formula & theory & remark & result \\
\hline
Au(111) [Fm-3m] with an YGa2(10-11) [P6/mmm] overlayer & r2SCAN+rVV10 & - & work of separation 2.43 J/m²; shortest distance across 2.50 Å; contact potential -1.08 eV \\
BaTe(100) [Fm-3m] with an Ag(111) [Fm-3m] overlayer & r2SCAN+rVV10 & this method failed a lab check: work of separation & work of separation 0.792 J/m² \\
HfSiO4(100) [I41/amd] with a Zr(10-11) [P63/mmc] overlayer & r2SCAN+rVV10 & this method failed a lab check: work of separation & work of separation 1.71 J/m² \\
P63mc CdS(10-10) on Cmcm BaZnOS(110) & r2SCAN+rVV10 & - & work of separation 0.93 J/m²; shortest distance across 2.27 Å; interface dipole 0.71 eV \\